BiBr₅Mn (#15) by r²SCAN+U+rVV10 => unit cell volume (28 atoms) 981.7 Å³
C₃Hf₄Sn₂ (#164) by r2SCAN meta-GGA => unit cell volume (9 atoms) 144.3 Å³
L12 FePd₃ (#221) by EAM (force field) => unit cell volume 56.13 Å³, number of formula units Z 1
Ge₄Mo₇NbSi₁₂ (#123) by r2SCAN meta-GGA => unit cell volume 333.8 Å³, number of formula units Z 1
CSY₂ (#194) by DFT-LDA => unit cell volume (Z = 2) 145.5 Å³
Be₃MgTe₄ (#215) by GFN1-xTB (tight binding) => unit cell volume 180.4 Å³, number of formula units Z 1
AlInS₂ (#15) by DFT (PBEsol) => unit cell volume 371.5 Å³, number of formula units Z 4
KLaO₃Pd (#12) by SevenNet-l3i5 (machine-learned potential) => unit cell volume (Z = 4) 399.4 Å³
Ta2NiCuAl2 (C2/m) by r2SCAN meta-GGA => unit cell volume (Z = 2) 168.8 Å³
CSi₃ (#115) by PET-OMat-S (machine-learned potential) => unit cell volume (4 atoms) 59.57 Å³
SrCoF6 (R-3m) by r2SCAN meta-GGA => unit cell volume (hexagonal axes, Z = 3) 302.4 Å³
Ba₄Se₃Te (#47) by rev-vdW-DF2 => unit cell volume 309.9 Å³, number of atoms in the cell 8
Cs₂Cu₂IrO₆ (#166) by r²SCAN+U => unit cell volume (hexagonal axes, Z = 3) 544.8 Å³
GeHf₂O₆ (#21) by CHGNet 0.3.0 (machine-learned potential) => unit cell volume (Z = 2) 394.7 Å³
Zn2SiO4 (P-3m1) by r2SCAN meta-GGA => unit cell volume (14 atoms) 148.8 Å³
LiCdIn2 (F-43m) by revPBE => unit cell volume 389.2 Å³, number of formula units Z 4
Ag₄AlCo₂Cu (#99) by MACE-MPA-0 (machine-learned potential) => unit cell volume 119.1 Å³, number of formula units Z 1
PtGe (P63/mmc) by LAK => unit cell volume 71.02 Å³, number of formula units Z 2
CsNa2VSe4 (I-42m) by r2SCAN meta-GGA => unit cell volume 510.6 Å³, number of atoms in the cell 16
InNi₂Y (#166) by BLYP => unit cell volume (hexagonal axes, Z = 3) 230.4 Å³
δ′-Ti2N (I41/amd) by DFT-LDA => unit cell volume 144.5 Å³, number of formula units Z 4, volume per atom 12.04 Å³
TaCuZn2 (P4mm) by r2SCAN meta-GGA => unit cell volume (4 atoms) 56.82 Å³
In₄SSe₅ (#74) by r²SCAN+rVV10 => unit cell volume 2150 Å³, number of formula units Z 8
MgZrPdZn (F-43m) by r2SCAN meta-GGA => unit cell volume 276.5 Å³, number of formula units Z 4, volume per atom 17.28 Å³